Calculated properties

orthorhombic Ba2ZnSn3 (Fmmm) by r²SCAN → crystallographic density Dx 5.74 g/cc, energy above the convex hull of competing phases 27 meV per atom, cohesive energy Ec 3.20 eV/atom, Fermi-level density of states 0.45 per eV per atom
Ti3Ru5 (P-6m2) by r²SCAN → crystallographic density Dx 9.314 g/cc, avg. NN distance rNN 2.621 Å, cell parameter a 2.830 Å, lattice parameter c 16.68 Å, average distance from the Ti site to its 12 nearest neighbors 2.743 Å
amorphous Si0.82P0.18O2.09 by r²SCAN+rVV10 (remark: a learned potential made the glass) → dens. 2.310 g/cc, Young modulus 62.289 GPa, average coordination number of the cations 4.025, average bond length 1.609 Å, energy of formation -2.811 eV/atom
Ba3Fe2ZrTi2Ge2N6 (P4/nmm) by PBEsol → crystallographic density Dx 6.29 g/cc, energy above the convex hull of competing phases 33 meV per atom, Fermi-level density of states 0.32 per eV per atom